Cd2InFe3 in P4/mmm was studied in LDA, where its volume of the conventional unit cell equals 88.19 Å³, its number of atoms in the cell equals 6 and its volume per atom equals 14.70 Å³.

Within r2SCAN, GaOsReSi2 in I4mm is found to have a cell volume V (Z = 2) of 133.8 Å³.